[r²SCAN] SrLa2Pt (No. 166): volume per atom = 41.0 A^3/atom
[r²SCAN] YPt3P (P4mm): enthalpy of formation = -1.12 eV atom⁻¹
[r2SCAN shifted to the HSE06 gap] Tl3Sc(PO4)2 (No. 164): n(E ⊥ c) at 589 nm = 2.08, index of refraction for c-polarized light (589 nm) = 2.00
[PET-OMat-S (machine-learned potential)] BAlIn2N3P (No. 38): compression modulus = 133 GPa
[r2SCANh] LiZn5V5O17(SO4) (No. 1): enthalpy of formation = -2.16 eV atom⁻¹
[r2SCAN+U] Ca2CoWO6 (No. 146): magnetization M = 0.00 μ_B/atom
[r2SCAN+rVV10] Ba2CrSe4 (No. 62): energy above the ground-state hull = 69 meV atom⁻¹, atomisation energy per atom = 4.33 eV atom⁻¹, density = 5.21 g/cm3
[HISS] Cs2PtCl2Br2 (No. 25), -3% biaxial strain in the (001) plane: volume per atom = 38.5 A^3/atom
[r²SCAN] Pd2Au7 (No. 162): palladium 4d density of states at the Fermi energy per eV per palladium atom = 0.42, gold 5d density of states at the Fermi energy per eV per gold atom = 0.087
[r²SCAN] CaTiO3 (R-3c): energy above the ground-state hull = 14 meV atom⁻¹, atomisation energy per atom = 6.49 eV atom⁻¹, density = 4.03 g/cm3; vs lab value: CaTiO3 (Pnma): density = 4 g/cm³
[SevenNet-0 (machine-learned potential)] In2SnS (Cm): volume per atom = 33.1 A^3/atom
[SevenNet-l3i5 (machine-learned potential)] Ag2CuAl2 (No. 160): compression modulus = 93 GPa
[r2SCAN shifted to the HSE06 gap] CsK3As2O5 (No. 8): direct absorption onset at α = 1 μm⁻¹ = 4.40 eV, computed offset of the absorption onset above the band gap = 0.07 eV, direct absorption onset at α = 10 μm⁻¹ = 4.68 eV, direct contribution to the absorption coefficient at 589 nm = 0.00 per μm, ideal solar cell efficiency η (thickness L = 0.5 μm, direct absorption) = 0.0 %
[rev-vdW-DF2] Sr2Cu4GaSn3 (P-4m2), neutral Sn vacancy (5-fold site), 30-atom cell, from the pure elements (remark: doubtful: it includes the strain energy of another functional's geometry): E_f = 1.48 eV
[r2SCAN+rVV10] Cs2Pu2HfSe6 (C2/m): hole mass along the a-axis = 0.30 m_0, mh* (∥ b) = 0.99 m_0, effective hole mass along the ab-plane normal = 41 m_0
[r²SCAN] TaCuAu (No. 187): unscreened plasma energy of the conduction electrons = 4.88 eV, minimum unscreened ħω_p over polarizations = 3.06 eV, lowest volume plasmon energy Ep = 14.56 eV, quasi-static Q_LSPR (−ε1/ε2) at 633 nm = 0.03, absorptance averaged over the solar spectrum in the opaque limit = 41 %, visible light transmission (VLT) through a 10 nm film = 13 %